DFT results

Within HSE06 hybrid DFT, an O(N) center in Hf–Si–N–O glass (18.2 at.% Hf, 18.2 at.% Si, 18.2 at.% N and 45.5 at.% O) (mean over sites, Fermi level at the valence band's top, against O2 molecules and N2 molecules) (remark: this method failed its lab check in oxides; a learned potential made the glass) is found to have a formation energy in charge state +1 of -5.07 eV and a formation energy in charge state -1 of 2.14 eV.

SrCN2 (01-12) [R-3m] deposited on BaSnO3 (100) [Pm-3m] was studied in r²SCAN+rVV10, where its work of interfacial separation equals 1.58 J m-2, its shortest distance across the interface equals 2.18 angstrom and its interfacial dipole energy equals -0.967 eV.

CuGeTeO6 in C2/c was studied in r²SCAN+U, where its average QTAIM charge of Cu equals 1.37 e, its average QTAIM charge of Ge equals 2.54 e, its average QTAIM charge of Te equals 3.43 e and its average QTAIM charge of O equals -1.22 e.

Within r2SCAN meta-GGA, the 119Sn Mössbauer spectrum of Sr2Al3Sn in R-3m is found to have a δIS (Sn, rel. to CaSnO3 or SnO2) of 1.94 mm/s, a nuclear quadrupole splitting of Sn of -1.27 mm/s, an electric field gradient Vzz at Sn of 15.3 ×10²¹ V/m² and an asymmetry parameter of the electric field gradient at Sn of 0.00.

Within r²SCAN+U, ZnMn2F6 in Pnnm is found to have a pressure derivative of the band gap of -31.5 meV/GPa, a computed hydrostatic deformation potential of the gap (dE_g/dlnV) of 1.49 eV, a computed volume deformation potential of the minimum direct band gap of 1.55 eV, a log-log slope of magnetic moment versus volume of 0.04 and a bulk modulus −V(∂P/∂V) of 47.4 GPa.

Within HSE06 hybrid DFT, cubic Ga1 Sc3 in No. 221 is found to have a minimum optical phonon frequency ω_min at the Γ point (imaginary modes negative) of 136.9 cm-1.

Within r2SCAN meta-GGA, Ba2Pd6AlGe in C2/m is found to have a computed band gap of 0.00 eV.

orthorhombic Fe2 Pd2 Pt1 in No. 71 was studied in r²SCAN + spin-orbit coupling, where its anisotropy constant K equals 1.09 MJ/m³, its magnetic anisotropy energy (MAE) equals 0.24 meV per magnetic atom, its magnetic hardness parameter equals 0.94, its upper limit of the energy product equals 306 kJ/m³ and its total spin magnetisation (μ₀M_spin) equals 1.24 T.

Within MS-B86bl, tetragonal ordered Ba0.5Sr0.5Au in No. 123 is found to have a density of states N(E) averaged over approximately EF ± 0.2 eV of 0.772 states/eV per atom.

orthorhombic Fe2 Pd1 Pt1 in No. 47 was studied in DFT (PBEsol), where its computed band gap equals 0.00 eV.

Within r2SCAN meta-GGA, orthorhombic Ba12 In1 Pd5 in No. 71 is found to have a mean atomic volume of 40.9 A^3/atom.

rhombohedral Au9 Bi2 Ca1 in No. 166 was studied in r2SCAN meta-GGA, where its computed band gap including spin-orbit coupling equals 0.00 eV.

Within r2SCAN meta-GGA, tetragonal Al1 Ga3 Pd4 Sr2 in No. 115 is found to have a SC gap of 0.16 meV, a relative spread of SC gap values of 49 %, a London magnetic penetration depth of 50 nm, a ξ of 510 nm, a γ (with electron-phonon mass enhancement) of 19 mJ/(K² mol of formula units) and a total density of states at EF (spin up + spin down) of 0.50 per eV per atom.

Within DFT (PBEsol), Cd3ZnSe3Te in Cm (at 4.5 GPa) is found to have a mean atomic volume of 26.0 A^3/atom.

Within r2SCAN meta-GGA, tetragonal Ca1 Cr1 In5 in No. 123 is found to have an orbital-resolved DOS at EF for Ca 3d (eV⁻¹ per Ca atom) of 0.31, an orbital-resolved DOS at EF for Cr 3d (eV⁻¹ per Cr atom) of 0.43, an orbital-resolved DOS at EF for In 5s (eV⁻¹ per In atom) of 0.069 and an orbital-resolved DOS at EF for In 5p (eV⁻¹ per In atom) of 0.27.

rhombohedral Cr3 V4 in No. 166 was studied in r²SCAN + spin-orbit coupling, where its anisotropy constant K equals 0.19 MJ/m³ and its magnetic anisotropy energy (MAE) equals 0.026 meV per magnetic atom.